Computed values

formula	symmetry	functional	remark	result
Ba2InO3Cl	P4/nmm	r2SCAN	-	elastic stiffness C11 129 GPa; elastic stiffness C12 72.4 GPa; elastic stiffness C13 42.1 GPa; elastic stiffness C33 94.9 GPa; elastic stiffness C44 30.6 GPa; elastic stiffness C66 60.0 GPa
Sc3TiN4 (scandium titanium nitride)	Cmmm	r2SCAN	-	elastic stiffness C44 188 GPa; elastic stiffness C55 177 GPa; elastic stiffness C66 189 GPa
C4H5CoN9	P21/c	r2SCAN+rVV10	-	elastic stiffness C46 -9.7 GPa
SrCu(CO3)2	P-1	r2SCAN	-	elastic stiffness C44 26.0 GPa; elastic stiffness C55 31.0 GPa; elastic stiffness C66 41.1 GPa; elastic stiffness C14 22.4 GPa; elastic stiffness C15 -11.6 GPa; elastic stiffness C16 -15.4 GPa
NdCuSe2 (neodymium copper selenide)	P21/c	r2SCAN	-	elastic stiffness C11 89.4 GPa; elastic stiffness C12 47.0 GPa; elastic stiffness C13 47.2 GPa; elastic stiffness C22 139 GPa; elastic stiffness C23 46.5 GPa; elastic stiffness C33 110 GPa
Ca2La3Pd2 intermetallic	C2/m	r2SCAN	-	elastic stiffness C11 47.4 GPa; elastic stiffness C12 25.5 GPa; elastic stiffness C13 18.1 GPa; elastic stiffness C22 61.7 GPa; elastic stiffness C23 27.6 GPa; elastic stiffness C33 53.2 GPa
BaCaAu3 intermetallic	Cmcm	r2SCAN	-	elastic stiffness C44 20.1 GPa; elastic stiffness C55 26.4 GPa; elastic stiffness C66 17.0 GPa
Sn3GeO5	P21	r2SCAN	-	elastic stiffness C46 1.7 GPa
CuHfTiS4 (copper hafnium titanium sulfide)	Imma	r2SCAN	-	elastic stiffness C11 139 GPa; elastic stiffness C12 56.0 GPa; elastic stiffness C13 65.3 GPa; elastic stiffness C22 161 GPa; elastic stiffness C23 68.8 GPa; elastic stiffness C33 131 GPa
Y2S3 (yttrium sulfide)	Pnma	r2SCAN	-	elastic stiffness C11 155 GPa; elastic stiffness C12 48.7 GPa; elastic stiffness C13 65.1 GPa; elastic stiffness C22 165 GPa; elastic stiffness C23 50.5 GPa; elastic stiffness C33 109 GPa
Ag5Au intermetallic	Cmmm	r2SCAN	-	elastic stiffness C11 132 GPa; elastic stiffness C12 97.9 GPa; elastic stiffness C13 100 GPa; elastic stiffness C22 132 GPa; elastic stiffness C23 101 GPa; elastic stiffness C33 132 GPa
ordered AgSe0.5S0.5	Cm	r2SCAN	elastically unstable	elastic stiffness C11 46.8 GPa; elastic stiffness C12 31.1 GPa; elastic stiffness C13 33.4 GPa; elastic stiffness C22 107 GPa; elastic stiffness C23 58.7 GPa; elastic stiffness C33 79.3 GPa
B2 LaMg	Pm-3m	r2SCAN	-	elastic stiffness C11 46.6 GPa; elastic stiffness C12 28.5 GPa; elastic stiffness C44 37.3 GPa
LaNi6Si4 (lanthanum nickel silicide)	P-6m2	r2SCAN	-	elastic stiffness C11 270 GPa; elastic stiffness C12 138 GPa; elastic stiffness C13 118 GPa; elastic stiffness C33 286 GPa; elastic stiffness C44 79.8 GPa
CoMnTe2	P-4m2	r2SCAN+rVV10	-	elastic stiffness C11 54.1 GPa; elastic stiffness C12 3.5 GPa; elastic stiffness C13 10.3 GPa; elastic stiffness C33 30.6 GPa; elastic stiffness C44 13.6 GPa; elastic stiffness C66 18.7 GPa
Mg4MnB10	P6/mmm	r2SCAN	-	elastic stiffness C11 455 GPa; elastic stiffness C12 82.4 GPa; elastic stiffness C13 21.1 GPa; elastic stiffness C33 316 GPa; elastic stiffness C44 75.5 GPa
YAgS2	Pnma	r2SCAN	-	elastic stiffness C44 19.1 GPa; elastic stiffness C55 32.2 GPa; elastic stiffness C66 25.4 GPa
K2NaH2IO6·4H2O	P-1	r2SCAN+rVV10	-	elastic stiffness C11 39.6 GPa; elastic stiffness C12 34.1 GPa; elastic stiffness C13 18.9 GPa; elastic stiffness C22 57.5 GPa; elastic stiffness C23 27.6 GPa; elastic stiffness C33 70.7 GPa
C6H2O2F4	P21/c	r2SCAN+rVV10	-	elastic stiffness C46 4.6 GPa
NaMgF3 (sodium magnesium fluoride)	Cmcm	r2SCAN	-	elastic stiffness C11 174 GPa; elastic stiffness C12 33.0 GPa; elastic stiffness C13 24.5 GPa; elastic stiffness C22 103 GPa; elastic stiffness C23 49.6 GPa; elastic stiffness C33 165 GPa
SrCa7Mn6Ti2O23	P1	r2SCAN+U	-	elastic stiffness C45 4.3 GPa; elastic stiffness C46 1.4 GPa; elastic stiffness C56 -0.3 GPa
MgCoIn	Pmmm	r2SCAN	-	elastic stiffness C11 168 GPa; elastic stiffness C12 59.5 GPa; elastic stiffness C13 15.8 GPa; elastic stiffness C22 177 GPa; elastic stiffness C23 25.9 GPa; elastic stiffness C33 123 GPa
Ba2Fe4CP3	Amm2	r2SCAN	-	elastic stiffness C44 39.4 GPa; elastic stiffness C55 38.6 GPa; elastic stiffness C66 66.5 GPa
CsPrP4O12	P21	r2SCAN	-	elastic stiffness C44 34.0 GPa; elastic stiffness C55 24.6 GPa; elastic stiffness C66 27.4 GPa; elastic stiffness C15 2.7 GPa; elastic stiffness C25 8.5 GPa; elastic stiffness C35 -0.8 GPa
MgTe (magnesium telluride)	P63/mmc	r2SCAN+rVV10	-	elastic stiffness C11 92.4 GPa; elastic stiffness C12 34.3 GPa; elastic stiffness C13 28.3 GPa; elastic stiffness C33 99.7 GPa; elastic stiffness C44 27.6 GPa
CoGa2Al6 intermetallic	P-62m	r2SCAN	-	elastic stiffness C11 178 GPa; elastic stiffness C12 53.2 GPa; elastic stiffness C13 61.1 GPa; elastic stiffness C33 98.1 GPa; elastic stiffness C44 35.8 GPa
Ba2CaYSe4 (barium calcium yttrium selenide)	P2/m	r2SCAN+rVV10	-	elastic stiffness C11 89.8 GPa; elastic stiffness C12 26.7 GPa; elastic stiffness C13 39.8 GPa; elastic stiffness C22 90.6 GPa; elastic stiffness C23 40.7 GPa; elastic stiffness C33 90.0 GPa
Ca8CuZn2	C2/m	r2SCAN	-	elastic stiffness C46 2.5 GPa
Dy3Ir3Ga8 intermetallic	Immm	r2SCAN	-	elastic stiffness C44 60.7 GPa; elastic stiffness C55 85.7 GPa; elastic stiffness C66 54.4 GPa
Li2BeSiTe4	I-4	r2SCAN+rVV10	-	elastic stiffness C11 52.1 GPa; elastic stiffness C12 20.2 GPa; elastic stiffness C13 30.5 GPa; elastic stiffness C33 44.9 GPa; elastic stiffness C44 25.2 GPa; elastic stiffness C66 15.8 GPa
La2MgPt3Si4 (lanthanum magnesium platinum silicide)	P-4m2	r2SCAN	-	elastic stiffness C11 217 GPa; elastic stiffness C12 71.0 GPa; elastic stiffness C13 97.8 GPa; elastic stiffness C33 200 GPa; elastic stiffness C44 76.5 GPa; elastic stiffness C66 51.2 GPa
CaLaFeTiO6	Pc	r2SCAN+U and HSE06	-	elastic stiffness C11 313 GPa; elastic stiffness C12 126 GPa; elastic stiffness C13 132 GPa; elastic stiffness C22 286 GPa; elastic stiffness C23 119 GPa; elastic stiffness C33 301 GPa